Computed values

formula	system	functional	mobility of holes computed using the full matrix elements [cm2/V·s]
chalcopyrite CuBTe<sub>2</sub>	carriers: holes	full matrix elements in PBEsol, on HSE06's bands	4700